Na4ReN3 (Cc)
functional: r2SCAN
unit cell volume (Z = 4): 522.6 Å³

LaY3Sn4 (Cm)
functional: MACE-MPA-0 (machine-learned potential)
unit cell volume (16 atoms): 462.0 Å³
volume per atom: 28.87 Å³

SiSe (R-3m)
functional: r²SCAN+rVV10
unit cell volume (hexagonal axes): 252.1 Å³
number of atoms in the cell: 12

InBiTe2 (R-3m)
functional: PBEsol
unit cell volume (hexagonal axes): 386.0 Å³
number of formula units Z: 3
volume per atom: 32.17 Å³